Simulation summary

[PBEsol+D3] tetragonal B2PAs in I-42d: unit cell volume = 198.0 Å³, number of atoms in the cell = 16, volume per atom = 12.38 Å³
[r²SCAN+rVV10] antiperovskite Sr3SbN in Pm-3m: conventional cell volume = 137.6 Å³, number of atoms in the cell = 5, volume per atom = 27.52 Å³